DFT results

Calculations on Li₆AtBr₅ (C2/m) with r²SCAN yield an EFG V_zz (At) of -2.76 ×10²¹ V/m² and an asymmetry parameter of the electric field gradient at At of 0.01.
With r2SCAN with HSE06 band edges, we obtain for a La interstitial in La₂Ti₂O₇ (lanthanum dititanate) (P2₁) (under the most favorable growth conditions for the defect) (remark: further charges may be stable) an energy of defect formation with the Fermi level at the gap centre of -1.20 eV.
Calculations on layered double perovskite Co₂LaBaO₆ with GGA-PBEsol yield an electron-phonon resistivity at 300 K of 39.0 μΩ-cm.
Calculations on Ga₃RuY₃ (C2/m) with r²SCAN yield a bulk modulus of 81 GPa.
Calculations on In₂Sc₆CN (P4/mmm) with GGA-PBEsol yield an elastic stiffness c33 of 234.0 GPa, an elastic stiffness c44 of 86.48 GPa, a Hill-averaged Poisson ratio of 0.182, a longitudinal wave velocity of the polycrystalline aggregate of 6.820 km s⁻¹, a transverse elastic wave velocity in the polycrystal of 4.253 km s⁻¹ and a Debye temperature from elastic constants of 534.7 K.
With r2SCAN+U, we obtain for VSb₄O₁₂ (P1) a number of electrons in occupied 2p states per O atom of 5.0 and a mean energy of the filled oxygen 2p states measured from the valence band edge of -3.04 eV.
Calculations on InHf₅ (Cmmm) with r²SCAN yield a volume of 21.9 Å3/atom.
With r²SCAN, we obtain for wurtsalt ZrZnN₂ a K/G of 2.17, a speed of longitudinal sound waves of 7.06 km s⁻¹, a shear wave velocity of 3.77 km s⁻¹, an average acoustic velocity of 4.22 km s⁻¹, a T_Debye of 544 K and a minimum lattice thermal conductivity of 1.5 W m-1 K-1.
With r2SCAN + SOC, we obtain for HfInCuS₄ (Imma) (remark: The undoped crystal's own electrons and holes change the coefficient by 10 μV/K or more up to 10¹⁸ per cm³ at 600 K and up to 10¹⁹ at 900 K, and the second set's often at heavier doping and lower temperature too. Those values, of which some even have their sign reversed, hang on the gap, and on giving electrons and holes the same relaxation time. r2SCAN usually makes a gap too narrow. HSE06 gives these bands a gap of 1.29 eV) an intrinsic electrical conductivity in the a direction divided by the relaxation time at 300 K of 4.5e-05 ×10¹⁸ per Ω m s, an intrinsic electrical conductivity in the a direction divided by the relaxation time at 600 K of 0.029 ×10¹⁸ per Ω m s, an intrinsic electrical conductivity in the a direction divided by the relaxation time at 900 K of 0.35 ×10¹⁸ per Ω m s, a ratio of b-axis electrical conductivity to relaxation time at 300 K without doping of 4.6e-05 ×10¹⁸ per Ω m s, a ratio of b-axis electrical conductivity to relaxation time at 600 K without doping of 0.033 ×10¹⁸ per Ω m s and a ratio of b-axis electrical conductivity to relaxation time at 900 K without doping of 0.37 ×10¹⁸ per Ω m s.
Calculations on the (101̄1) face of MnSrLi₃N₃ (R3̄) (terminated by Li over N, from the bulk band edges) with r²SCAN yield a surface ionization potential (IP) of 2.03 eV.
With vdW-DF-cx, we obtain for MoP₂ (molybdenum diphosphide) (Cmc2₁) (ε_[100] = -1.5%, uniaxial) a D(E) averaged from about 0.2 eV below to about 0.2 eV above E_F of 0.158 states/eV per atom.
With r2SCAN, against HSE06's band edges, we obtain for Fe substituting for In in bixbyite indium sesquioxide a donor ionisation energy (E_C − E_D) of 1.29 eV, an ionisation energy of the defect's deepest level with respect to the closer band edge of 1.29 eV, a peak emission energy E_em of the defect of 0.62 eV and a classical capture barrier height in the configuration coordinate diagram of 0.14 eV.